With r2SCAN, we obtain for the (001) facet of θ-Al2O3 in No. 12 (O termination above Al) a perpendicular relaxation of the outermost oxygen atoms away from the slab's central plane of -0.17 Å. With r2SCAN, we obtain for F1 Se1 Y1 in No. 194 a ⟨q_Bader⟩(Y) of 2.15 e, a ⟨q_Bader⟩(Se) of -1.32 e and a ⟨q_Bader⟩(F) of -0.82 e. Calculations on the AlN(11−20)–Ga(010) interface with r2SCAN+rVV10 with HSE06 band edges yield a φBn of 2.47 eV. With r2SCAN, we obtain for Mg1 Ti2 V1 in No. 123 an ωp of 2.64 eV, an rms electron group velocity at EF of 2.81 ×10⁵ m/s, a bulk resistivity × electron mean free path of 21.0 ×10⁻¹⁶ Ω m², a plasma frequency along the direction where it is lowest of 2.04 eV, a maximum plasma frequency of 2.90 eV and a best-axis ρλ of 17.5 ×10⁻¹⁶ Ω m².